Simulation summary

With r²SCAN, we obtain for YPtAs (P63/mmc, hexagonal) a unit cell volume (12 atoms) of 242.3 Å³ and a volume per atom of 20.19 Å³.
With HISS, we obtain for In4GaPAs4 (R3m, rhombohedral) a volume of the conventional unit cell (hexagonal axes) of 786.8 Å³ and a number of formula units Z of 3.
Calculations on Gd3Si2O8Br (Ima2, orthorhombic) with PBE+U yield a unit-cell volume of 818.2 Å³, a number of formula units Z of 4 and a volume per atom of 14.61 Å³.
With r²SCAN+rVV10, we obtain for K2AuI (P21/m, monoclinic) a unit cell volume (8 atoms) of 291.3 Å³.
Calculations on AlCrO3 (R-3) with r²SCAN+U yield a volume of the conventional unit cell (hexagonal axes, 30 atoms) of 273.3 Å³ and a volume per atom of 9.110 Å³.
Calculations on LuCoMnO4 (R3m, rhombohedral) with GGA-PBE yield a volume of the unit cell (hexagonal axes) of 255.2 Å³ and a number of atoms in the cell of 21.
Calculations on Fe2RhCu (P4/mmm, tetragonal) with r²SCAN yield a unit cell volume of 50.16 Å³, a number of atoms in the cell of 4 and a volume per atom of 12.54 Å³.
Calculations on In5NP2As2 (R3m, rhombohedral) with r²SCAN yield a cell volume (hexagonal axes) of 740.0 Å³, a number of formula units Z of 3 and a volume per atom of 24.67 Å³.
With GGA-PBE, we obtain for Pt2GeSi (Pmn21, orthorhombic) a unit-cell volume of 128.9 Å³ and a number of formula units Z of 2.
With PET-OMat-S (machine-learned potential), we obtain for ZrWTi2C4 (R-3m, rhombohedral) a cell volume (hexagonal axes, Z = 3) of 262.0 Å³ and a volume per atom of 10.92 Å³.
With r²SCAN, we obtain for ordered Sr0.25Ca0.75Zn (P4/mmm, tetragonal) a cell volume (8 atoms) of 205.0 Å³.
Calculations on Sr2Cu3AgSb4 (P-4m2) with r²SCAN yield a conventional cell volume of 233.1 Å³ and a number of atoms in the cell of 10.
Calculations on CdFeI4 (I-4, tetragonal) with r²SCAN+U+rVV10 yield a volume of the unit cell of 469.7 Å³ and a number of formula units Z of 2.
With vdW-DF2, we obtain for BaSrTi2O6 (Fm-3m, cubic) a volume of the unit cell (40 atoms) of 528.0 Å³.
With r²SCAN+rVV10, we obtain for CuSe3I (R-3m) a volume of the unit cell (hexagonal axes) of 2429 Å³ and a number of formula units Z of 18.
Calculations on thiospinel CuTi2S4 (Fd-3m, cubic) with LDA yield a conventional cell volume of 950.4 Å³ and a number of formula units Z of 8.